Computed values

hybrid DFT (HSE06) gives C16H10CdN6S2 (space group P-1) a theoretical Eg (monolayer) of 2.78 eV.
r²SCAN with HSE06 band edges predicts that a Pb-on-Bi substitution (Pb(Bi)) in bismuth sesquioxide (space group P21/c) (4e position (0.21, 0.59, 0.07), grown under conditions most conducive to this defect) (remark: further charges may be stable) has a formation energy for EF in the middle of the band gap of 0.11 eV.
WC predicts that CaB2ZrO6 (space group R-3c) has a directionally averaged hole effective mass (harmonic mean) of 2.109 m₀.
DFT (r2SCAN) predicts that the (10-14) surface of silver bismuth sulphide (space group R-3m) (outermost layer AgBiS2, subsurface AgBiS2) has an E_surf of 0.3 J/m2.
DFT (r2SCAN) predicts that SnPd4Mn3 (space group I4/mmm) has a real permittivity ε′ at 633 nm of -1.3 and an imaginary part of the dielectric constant at a wavelength of 633 nm of 21.
r²SCAN, against HSE06's band edges gives a Pd-on-Ag substitution (Pd(Ag)) in Ag3NSeO3 (space group R3c) a donor energy level below the bottom of the conduction band of 1.11 eV, a depth of the defect's deepest level from the nearer band edge of 0.74 eV and a depth of the impurity acceptor level above the top of the valence band of 1.75 eV.
DFT (r2SCAN) gives SrB12H12 (space group P31c) (at 600 K) a thermal-conductivity-weighted median phonon group velocity of 2.5 km s⁻¹.
WC predicts that PtW (space group Pmma) (remark: doubtful: it includes the strain energy of another functional's geometry) has a formation enthalpy of -0.3 eV per atom.
DFT (r2SCAN) predicts that Cu3NbSeS3 (space group R3m) (at 600 K) has a lattice contribution to the thermal conductivity along a within one grain of size 100 nm of 1.5 W/(m·K), a b-axis lattice thermal conductivity of a single 100 nm grain of 1.5 W/(m·K) and a κL along c in a single 100 nm grain of 1.6 W/(m·K).
hybrid DFT (HSE06) predicts that the N-S pair (N(O)–S(O)) in alpha-quartz silicon(IV) oxide (remark: the host may rearrange around N_O–S_O(+3); N_O–S_O(+3) may not be converged; S_O(+2) may not be converged; the host may rearrange around S_O(+2)) has an association energy (isolated defects minus complex) for N(O)^+1 + S(O)^+2 -> (N(O)-S(O))^+3 of 1.73 eV.
HSE06 + SOC gives holes in germanium diarsenide (space group Pbam) a peak thermoelectric power factor per relaxation time at 300 K of 11 ×10¹⁰ W/(m K² s), a peak thermoelectric power factor per relaxation time at 600 K of 21 ×10¹⁰ W/(m K² s) and a peak thermoelectric power factor per relaxation time at 900 K of 27 ×10¹⁰ W/(m K² s).
r²SCAN+rVV10 with HSE06 band edges gives tetragonal CuAlS2 (103) on top of tetragonal CuGaS2 (103), coincidence cell 4 (remark: not checked against measurements) a valence band offset (film relative to the substrate) of -0.30 eV and a conduction band offset (film relative to the substrate) of 0.65 eV.
hybrid DFT (HSE06) gives Nd2O2(O2) (space group C2/m) a density of 6.72 g cm⁻³ and a decomposition energy (negative if stable) of -30 meV per atom.
r²SCAN+U predicts that RuMnCaO6 (space group P312) (at T = 300 K) (remark: metallic, and in good metals electrons carry most of the heat; the lattice part leaves out scattering by electrons, so may be too high) has a lattice contribution to the thermal conductivity along a within one grain of size 100 nm of 4.7 W/(m·K), a b-axis lattice thermal conductivity of a single 100 nm grain of 4.7 W/(m·K) and a κL along c in a single 100 nm grain of 2.3 W/(m·K).
AM05 predicts that NbHf2TiO8 (space group Cmmm) has a maximum site-projected spin moment of 0.680 μB.
r²SCAN+rVV10 gives La2K2Se3 (space group R-3m) an energy barrier for interlayer sliding of 0.24 meV/Å^2 and an energy barrier for interlayer sliding at the more resistant gap if two exist of 0.24 meV/Å^2.
DFT (r2SCAN) gives a substitutional Co impurity (Co(Si)) in elemental silicon-I (substitution level 1/32) an a-axis lattice constant of 5.422 Å, an average distance from the dopant site to its 4 nearest neighbors of 2.257 Å and a volume change per atom of -0.957 %.
hybrid DFT (HSE06) gives B4N3Sb (space group Amm2) a near-Fermi-level density of states (DOS, window half-width ≈ 0.2 eV) of 0.123 states/eV per atom.
hybrid DFT (HSE06) gives ScZn2 (space group P6/mmm) (-3% biaxial strain in the (0001) plane) a lowest optical-branch frequency at the BZ center (negative for an imaginary mode) of 115.5 cm^-1.
DFT (r2SCAN) gives CaAl2O7B2 (space group R-3c) a density of 2.41 g cm⁻³, a decomposition energy (negative if stable) of 20 meV per atom and an atomisation energy per atom of 6.53 eV per atom.
DFT (LDA) gives the (11-20) surface of MoCrCN (space group P-3m1) (4.1 Å thick) a work function of 4.6 eV.
r²SCAN+rVV10 with HSE06 band edges gives an Al-on-Mg substitution (Al(Mg)) in chalcopyrite SnMgAs2 (at the allowed chemical potentials that minimize its formation energy) a formation energy for EF in the middle of the band gap of 0.11 eV.
DFT (r2SCAN) gives Al2ZnAgSr (space group Imm2) a CIE 1976 lightness of 80, a redness (a*) of 4, a yellowness (b*) of 5 and a chroma C* of 6.
DFT (r2SCAN) gives MoZnMg2N4 (space group I-42m) a largest component of the Pockels tensor of 2.01 pm/V, a (n³r)_max of 26.1 pm/V and a maximum electro-optic figure of merit n³r/ε (ε along the field) of 2.25 pm/V.